First-principles data

Within r2SCAN, Cd₅Hg₃SSeTe₆ in #1 is found to have a volume of the conventional unit cell of 531.0 Å³, a number of formula units Z of 1 and a volume per atom of 33.19 Å³.
Within r2SCAN, Li5N in C2/c is found to have a volume of the conventional unit cell (24 atoms) of 384.5 Å³.
Hf₄VRuN₄ in #8 was studied in MACE-MPA-0 (machine-learned potential), where its volume of the conventional unit cell equals 254.5 Å³ and its number of formula units Z equals 2.
In₇AlAs₈ in #18 was studied in r2SCAN+rVV10, where its volume of the conventional unit cell equals 875.2 Å³ and its number of formula units Z equals 2.
Within r2SCAN, Co3In in Cmcm is found to have a volume of the conventional unit cell of 216.8 Å³ and a number of formula units Z of 4.
Within r2SCAN, Cu2GeO3 in Imm2 is found to have a volume of the conventional unit cell (12 atoms) of 142.1 Å³ and a volume per atom of 11.84 Å³.
Within PET-OMat-S (machine-learned potential), Cr₅NiS₈ in #10 is found to have a volume of the conventional unit cell (14 atoms) of 228.1 Å³.
InGa₃As₄ in #115 was studied in PBEsol, where its volume of the conventional unit cell equals 192.1 Å³ and its number of formula units Z equals 1.
Na4Ga3Ge in Pmm2 was studied in r2SCAN (remark: doubtful: it relaxed to a cell whose proportions differ from the given one's by over 8%), where its volume of the conventional unit cell equals 210.8 Å³, its number of atoms in the cell equals 8 and its volume per atom equals 26.35 Å³.
Within PET-OMat-S (machine-learned potential), ScRhInAl4 in P4/mmm is found to have a volume of the conventional unit cell (7 atoms) of 126.6 Å³.
Within r2SCAN+U, chrysoberyl-type BeCr₂O₄ is found to have a volume of the conventional unit cell of 253.7 Å³, a number of formula units Z of 4 and a volume per atom of 9.060 Å³.
Within PBE+D3(BJ), SiTe₂ in #164 is found to have a volume of the conventional unit cell of 79.10 Å³ and a number of atoms in the cell of 3.